DFT results

## monoclinic ordered TiSi0.5Ge0.5 (#14), superlattice with 2/2 periodicity
MACE-MPA-0 (machine-learned potential) results
bulk elastic modulus: 145 GPa

## NaMnAs (P4/nmm)
r2SCAN results
cV(298 K): 0.465 J/(g K)

## tetragonal Y2IrSn (#123)
r2SCAN results
first-neighbor distance r(Y–Ir): 2.96 Å
first-neighbor distance r(Y–Sn): 3.34 Å

## PdPtTeO6 (P-31c), at 600 K
r2SCAN results
frequency at which the normalised accumulated lattice thermal conductivity reaches 50%: 68 cm⁻¹
frequency at which the normalised accumulated lattice thermal conductivity reaches 90%: 155 cm⁻¹